CaKrCl2 in R-3m by r²SCAN+rVV10 → cell volume V (hexagonal axes, 12 atoms) 383.5 Å³
tetragonal CuInTe2 (copper indium telluride) in No. 122 by r²SCAN+rVV10 → unit cell volume (Z = 4) 477.0 Å³
monoclinic PdAu3F9 in No. 9 by r2SCAN meta-GGA → unit cell volume (Z = 4) 810.7 Å³
rhombohedral Sb2TeSe2 in No. 166 by r²SCAN+rVV10 → unit-cell volume (hexagonal axes, 15 atoms) 435.6 Å³
rhombohedral Na5AuAs2 in No. 166 by HSE06 hybrid DFT → volume of the unit cell (hexagonal axes) 563.9 Å³, number of formula units Z 3
NiAuF in Cmc21 by r2SCAN meta-GGA → unit cell volume (Z = 4) 176.5 Å³, volume per atom 14.71 Å³
Ac2IrTe in R-3m by r²SCAN+rVV10 → cell volume V (hexagonal axes) 396.7 Å³, number of formula units Z 3
hexagonal BaSn3 in No. 194 by r²SCAN+rVV10 → volume of the conventional unit cell 252.3 Å³, number of formula units Z 2